Simulation summary

Within PBEsol+DMFT, orthorhombic CoNiAgCu (Pmm2) is found to have a Sommerfeld coefficient γ of 113.92 mJ/(mol K²).
Within PBEsol+DMFT, cubic SbRuO3 (Pm-3m) is found to have a Sommerfeld coefficient γ of 16.500 mJ/(mol K²).
monoclinic Sc3TaNb2C6 (C2/m) was studied in PBEsol+DMFT, where its Sommerfeld coefficient γ equals 4.31 mJ/(mol K²).
tetragonal Ti4AuAg (P4/mmm) was studied in PBEsol+DMFT, where its Sommerfeld coefficient γ equals 8.046 mJ/(mol K²).
Within PBEsol+DMFT, tetragonal NbPtAl2 (P4/mmm) is found to have a Sommerfeld coefficient γ of 4.772 mJ/(mol K²).
The (110) surface of Heusler NbCo2Al (Fm-3m) (6.3 Å film) was studied in PBEsol+DMFT, where its Sommerfeld coefficient γ equals 13.876 mJ/(mol K²).
Within PBEsol+DMFT, hexagonal Nb2Ir3Co3 (P-6m2) is found to have a Sommerfeld coefficient γ of 20.440 mJ/(mol K²).
Within PBEsol+DMFT, monoclinic RuBi2O6 (C2/m) is found to have a Sommerfeld coefficient γ of 6.075 mJ/(mol K²).
Within PBEsol+DMFT, rhombohedral CaCuBr6 (R-3) is found to have a Sommerfeld coefficient γ of 18.992 mJ/(mol K²).
cubic Co3Si (Pm-3m) (biaxially strained by +0.75% in the (111) plane) was studied in PBEsol+DMFT, where its Sommerfeld coefficient γ equals 33.440 mJ/(mol K²).
Within PBEsol+DMFT, cubic TaAgCo4 (F-43m) is found to have a Sommerfeld coefficient γ of 42.648 mJ/(mol K²).
tetragonal VZnAl2 (I-4m2) was studied in PBEsol+DMFT, where its Sommerfeld coefficient γ equals 7.188 mJ/(mol K²).
tetragonal ordered Mg0.5Cd0.5CoNiIn (P-4m2) (under 6 GPa) was studied in PBEsol+DMFT, where its Sommerfeld coefficient γ equals 11.596 mJ/(mol K²).
tetragonal Ta3Ru (P4/mmm) was studied in PBEsol+DMFT, where its Sommerfeld coefficient γ equals 3.872 mJ/(mol K²).
LuNiAl2 (Cmcm) was studied in PBEsol+DMFT, where its Sommerfeld coefficient γ equals 3.928 mJ/(mol K²).
Within PBEsol+DMFT, monoclinic TiBrClI (P21/m) is found to have a Sommerfeld coefficient γ of 17.356 mJ/(mol K²).
RbRuS2 (C2/c) was studied in PBEsol+DMFT, where its Sommerfeld coefficient γ equals 6.432 mJ/(mol K²).
Within PBEsol+DMFT, rhombohedral MoAgCl6 (R-3) (uniaxial [1-100] strain of +2%, laterally clamped) is found to have a Sommerfeld coefficient γ of 42.752 mJ/(mol K²).
tetragonal HfFe2Al (P4/mmm) (ordering with P4/mmm symmetry, 67% of pairs unlike) was studied in PBEsol+DMFT, where its Sommerfeld coefficient γ equals 18.672 mJ/(mol K²).
Within PBEsol+DMFT, monoclinic IrNiCu2Ag3 (Cm) is found to have a Sommerfeld coefficient γ of 14.350 mJ/(mol K²).
Within PBEsol+DMFT, Nb2TaC3 (Immm) is found to have a Sommerfeld coefficient γ of 4.752 mJ/(mol K²).
Ti3In (Pmmn) was studied in PBEsol+DMFT, where its Sommerfeld coefficient γ equals 10.064 mJ/(mol K²).
Within PBEsol+DMFT, hexagonal HfV3B8 (P6/mmm) is found to have a Sommerfeld coefficient γ of 11.23 mJ/(mol K²).
hexagonal MoNiAs (P-62m) was studied in PBEsol+DMFT, where its Sommerfeld coefficient γ equals 8.283 mJ/(mol K²).